DFT results

Crystal & Space group & Functional & Remark & Result \\
\hline
BaGeN2 & I-42d & r²SCAN & has imaginary modes & wavenumber of the most imaginary phonon mode -39 1/cm; upper limit of the phonon spectrum 793 1/cm \\
BiMg2O2(PO4) & Cmcm & r²SCAN & has imaginary modes & wavenumber of the most imaginary phonon mode -43 1/cm; upper limit of the phonon spectrum 1158 1/cm; highest zone-centre LO frequency 1158 1/cm \\
Sr2GaIrO6 & C2/m & r²SCAN & has imaginary modes & wavenumber of the most imaginary phonon mode -99 1/cm \\
α-lithium nitride & - & r²SCAN & has imaginary modes & wavenumber of the most imaginary phonon mode -31 1/cm; upper limit of the phonon spectrum 745 1/cm; highest zone-centre LO frequency 745 1/cm \\
Ba2ErNbO6 & Fm-3m & r²SCAN & has imaginary modes & wavenumber of the most imaginary phonon mode -58 1/cm; upper limit of the phonon spectrum 812 1/cm \\
Ba2GaHP4O14 & P-1 & r²SCAN & has imaginary modes & wavenumber of the most imaginary phonon mode -621 1/cm; upper limit of the phonon spectrum 1456 1/cm; highest zone-centre LO frequency 1455 1/cm \\
Ni31Si12 & P321 & r²SCAN & has imaginary modes & wavenumber of the most imaginary phonon mode -15 1/cm; upper limit of the phonon spectrum 422 1/cm \\
Sr2BiAuO6 & C2/m & r²SCAN & has imaginary modes & wavenumber of the most imaginary phonon mode -34 1/cm; upper limit of the phonon spectrum 696 1/cm; highest zone-centre LO frequency 693 1/cm \\
Ag3NpF8 & I4/mmm & r²SCAN & has imaginary modes & wavenumber of the most imaginary phonon mode -58 1/cm \\
Sr2PtO3 & Immm & r²SCAN & has imaginary modes & wavenumber of the most imaginary phonon mode -172 1/cm; upper limit of the phonon spectrum 852 1/cm; highest zone-centre LO frequency 762 1/cm \\
beta-Rb2CO3 & Pnma & r²SCAN & has imaginary modes & wavenumber of the most imaginary phonon mode -25 1/cm; upper limit of the phonon spectrum 1498 1/cm; highest zone-centre LO frequency 1498 1/cm \\
Ag2Zr(PO4)2 & P-3 & r²SCAN & has imaginary modes & wavenumber of the most imaginary phonon mode -42 1/cm; upper limit of the phonon spectrum 1219 1/cm; highest zone-centre LO frequency 1219 1/cm \\
SrSn5Te6 & C2/m & r2SCAN+rVV10 & has imaginary modes & wavenumber of the most imaginary phonon mode -21 1/cm; upper limit of the phonon spectrum 146 1/cm; highest zone-centre LO frequency 143 1/cm \\
CsFeCl4 & Pnma & r2SCAN+U+rVV10 & has imaginary modes & wavenumber of the most imaginary phonon mode -12 1/cm; upper limit of the phonon spectrum 412 1/cm; highest zone-centre LO frequency 412 1/cm \\
TlInSn2Br6 & R3 & r2SCAN+rVV10 & has imaginary modes & wavenumber of the most imaginary phonon mode -7 1/cm; upper limit of the phonon spectrum 180 1/cm \\
Pb2EuAl3O8 & Pn-3m & r²SCAN & has imaginary modes & wavenumber of the most imaginary phonon mode -30 1/cm; upper limit of the phonon spectrum 991 1/cm \\
YCu2F8 & I422 & r²SCAN & has imaginary modes & wavenumber of the most imaginary phonon mode -114 1/cm \\
WMoSe4 & Cmm2 & r2SCAN+rVV10 & has imaginary modes & wavenumber of the most imaginary phonon mode -16 1/cm; upper limit of the phonon spectrum 344 1/cm; highest zone-centre LO frequency 343 1/cm \\
Ag2NiInF7 & Imma & r2SCAN+U & has imaginary modes & wavenumber of the most imaginary phonon mode -44 1/cm; upper limit of the phonon spectrum 566 1/cm \\
glaserite-type tripotassium sodium diselenate & - & r²SCAN & has imaginary modes & wavenumber of the most imaginary phonon mode -36 1/cm; upper limit of the phonon spectrum 963 1/cm; highest zone-centre LO frequency 963 1/cm \\
SrNiRu2O8 & C2/m & r2SCAN+U & has imaginary modes & wavenumber of the most imaginary phonon mode -82 1/cm; upper limit of the phonon spectrum 874 1/cm; highest zone-centre LO frequency 874 1/cm \\
KCrP2Se7 & C2 & r2SCAN+rVV10 & has imaginary modes & wavenumber of the most imaginary phonon mode -15 1/cm; upper limit of the phonon spectrum 483 1/cm; highest zone-centre LO frequency 479 1/cm \\
BiCuTeO6 & P2/c & r²SCAN & has imaginary modes & wavenumber of the most imaginary phonon mode -37 1/cm; upper limit of the phonon spectrum 711 1/cm; highest zone-centre LO frequency 711 1/cm \\
γ-tricalcium phosphate & - & r²SCAN & has imaginary modes & wavenumber of the most imaginary phonon mode -55 1/cm; upper limit of the phonon spectrum 1196 1/cm; highest zone-centre LO frequency 1196 1/cm \\
LaMn3Rh4O12 & Im-3 & r2SCAN+U & has imaginary modes & wavenumber of the most imaginary phonon mode -84 1/cm; upper limit of the phonon spectrum 670 1/cm; highest zone-centre LO frequency 670 1/cm \\